DFT results

Within r²SCAN, TiPTe (Immm) (remark: metallic, and in good metals electrons carry most of the heat) is found to have a bulk over shear modulus of 1.39, a longitudinal sound speed of 5.11 km/s, a transverse sound speed of 3.10 km/s, a mean sound speed of 3.43 km/s, a Debye temperature of 374 K and a minimum lattice thermal conductivity of 0.85 W/(m K).
the 2D heterostructure Mo₀.₇₅W₀.₂₅S₂/ZrS₂ was studied in r2SCAN+rVV10, where its binding energy equals 15.81 meV/Å², its spacing equals 3.312 Å and its interface dipole equals -0.076 eV.
rhombohedral LiK₂SbBr₆ (No. 148) was studied in HSE06, where its calculated least direct gap equals 3.56 eV, its calculated band gap with spin-orbit coupling equals 3.18 eV and its calculated least direct gap with spin-orbit coupling equals 3.47 eV.
Within PET-OMAD-S (machine-learned potential), HfZr3Pd2 (P4mm) is found to have a lowest optical phonon at the zone centre (negative if imaginary) of 70.67 cm⁻¹.
Within BLYP, tetragonal Nb₂V₂CN₃ (No. 99) (on the lattice of Ti2Nb2CN3) is found to have a density of states within about 0.2 eV of the Fermi level of 0.794 states/eV per atom.
orthorhombic MgY₃ (No. 71) was studied in r²SCAN, where its interband ε2 (0.5 eV) equals 55, its interband ε2 (0.75 eV) equals 36, its interband ε2 (1 eV) equals 28, its interband ε2 (1.25 eV) equals 17, its interband ε2 (1.5 eV) equals 16 and its interband ε2 (2 eV) equals 21.
cubic TlCoRhTi (No. 216) was studied in GGA-PBEsol, where its elastic Debye temperature equals 268.2 K.
orthorhombic Ag₃Sr₅ (No. 69) was studied in r2SCAN+D3(BJ), where its density of states within about 0.4 eV of the Fermi level equals 0.671 states/eV per atom.
Within r2SCAN+rVV10, Rb4La3UTe8 (R-3m) is found to have a magnetisation of 0.054 T.
triclinic CuC₂O₂N₂H₁₀Cl₂ (No. 2) was studied in r2SCAN+rVV10, where its Neel temperature equals 7.2 K, its mean field temperature equals 28 K, its Curie Weiss temperature equals -25 K, its magnon bandwidth equals 16 meV and its fastest magnon speed equals 14 km/s.
Conduction electrons in monoclinic CdCu₂SiTeS₃ (No. 8) was studied in r2SCAN + SOC, where its highest power factor over relaxation time (with a coefficient of at least 100 microvolt per K, 300 K) equals 1.8 ×10¹⁰ W/(m K² s), its highest power factor over relaxation time (with a coefficient of at least 100 microvolt per K, 600 K) equals 7.3 ×10¹⁰ W/(m K² s) and its highest power factor over relaxation time (with a coefficient of at least 100 microvolt per K, 900 K) equals 22 ×10¹⁰ W/(m K² s).
orthorhombic CoMg₄Y (No. 51) was studied in r²SCAN, where its shear modulus equals 29.6 GPa, its Young's modulus equals 73.9 GPa, its Poisson ratio equals 0.25, its density equals 3.13 g/cm³, its hydrostatic bulk modulus equals 49.3 GPa and its universal anisotropy index equals 1.9.
monoclinic IrNbSe₄ (No. 8) was studied in r2SCAN+rVV10, where its exfoliation energy equals 22.4 meV/Å², its exfoliation energy equals 79 meV/atom and its layer step in vacuum level equals 0.06 eV.
the (100) A15 trimolybdenum silicide surface was studied in r²SCAN, where its work function equals 4.37 eV.
triclinic CH₂N₄ (No. 1) was studied in r2SCAN+rVV10, where its calculated band gap equals 5.45 eV.
CsBiNb2O7 (Pmc21) was studied in r²SCAN, where its energy above hull equals 0.0 meV/atom, its cohesive energy equals 5.75 eV/atom, its density equals 6.19 g/cm³ and its formation energy with spin-orbit coupling equals -2.461 eV/atom.